Computed values

Task: estimate the DFT-r2SCAN result for PtRh2Mg3 (Cmmm, #65).
Answer: NN Mg–Rh separation 2.67 angstrom and NN Mg–Pt separation 2.69 angstrom

Q: What does DFT-r2SCAN give for Pb4Sn3Se7 (R3m)?
A: The volume is 28.5 Å³/atom.